First-principles data

γ′-WCo₃ by rSCAN → net moment 1.01 μB/formula unit
orthorhombic Li₂SrBr₄ in No. 36 by r2SCAN → magnetic moment 0.00 μB/formula unit
triclinic Sr₁₂Co₁₀O₂₇ in No. 1 by r2SCAN+U → total magnetic moment 0.00 μB per formula unit
LiThAsTe in R3m by r2SCAN+rVV10 → total magnetic moment per formula unit 0.00 μB
orthorhombic ZnAlON in No. 29 by HSE06+D3 → net moment 0.00 μB/formula unit
tetragonal Pa₂FePt₃Si₄ in No. 115 by r2SCAN → magnetic moment per formula unit 0.00 μB
orthorhombic Pt₂AgAu₃ in No. 38 by r2SCAN → net magnetic moment per formula unit 0.00 μB
Be2MnO3 in Cmc21 by r2SCAN+U → magnetic moment 0.00 μB/formula unit
monoclinic CaSe₃O₈ in No. 15 by HSE06 → magnetic moment per formula unit 0.00 μB
monoclinic La₄Gd₁₂Al₁₆O₄₇ in No. 6 by r2SCAN (remark: the magnetic order is undecided) → net moment per formula unit 28.00 μB
Li2TiHg3 in P4/mmm by r2SCAN (remark: the magnetic order is undecided) → total spin moment 1.29 μB per formula unit
kesterite Ag₂ZnGeS₄ by HSE06 → net moment per formula unit 0.00 μB
tetragonal Cs₂MnCl₄Br₂ in No. 139 by r2SCAN (remark: other calculations of this phase find no net moment) → total magnetic moment 3.00 μB/formula unit
NaLi3Ag2S3 in Ama2 by PBE → total spin moment 0.00 μB/formula unit
NpS in Fm-3m by PBEsol (remark: another spin order may be lower) → net magnetic moment per formula unit 3.84 μB
triclinic LiVO(PO₄) in No. 1 by r2SCAN+U → net magnetic moment 0.00 μB/formula unit
orthorhombic Cs₂MgTiSe₄ in No. 70 by PBE → magnetic moment per formula unit 0.00 μB
tetragonal SrS₂ in No. 140 by HSE06 → net magnetic moment 0.00 μB per formula unit
cubic BaSO₄ by PBE → total magnetic moment 0.00 μB/formula unit
tetragonal Cs₂Mg₅Pb₃ in No. 139 by r2SCAN → magnetic moment 0.00 μB per formula unit
orthorhombic GaRhI₆ in No. 43 by r2SCAN+D4 → magnetic moment per formula unit 0.00 μB
Cr2Mo3O12 in C2/c by r2SCAN → magnetic moment per formula unit 0.00 μB
Sr2FeAl3O8 in P21 by r2SCAN+U → net magnetic moment 0.00 μB/formula unit
V2O3 in Ibca by r2SCAN → net moment 4.0 μB per formula unit
kagome-staircase Ni₃V₂O₈ by r2SCAN (remark: the magnetic order is undecided) → net magnetic moment 2.00 μB per formula unit
tetragonal Y₂Cr₃Sn₅ in No. 128 by r2SCAN → net moment 0.00 μB/formula unit
orthorhombic Sc₇Pd₂Te₂ in No. 44 by r2SCAN (remark: the magnetic order is undecided) → total spin moment per formula unit 0.68 μB
trigonal YCuZnAs₂ in No. 156 by r2SCAN → net magnetic moment 0.00 μB per formula unit
orthorhombic CoPt₂Cu in No. 47 by OFR2 → net magnetic moment 2.57 μB per formula unit
RbBr3 in I4/mcm by r2SCAN+rVV10 → net moment 0.00 μB/formula unit
monoclinic Ac₂CdMnO₆ in No. 12 by r2SCAN+U → magnetic moment per formula unit 0.00 μB
Cs2MoF5 in P4/mmm by r2SCAN+SOC (remark: not the ground state) → net magnetic moment 3.00 μB/formula unit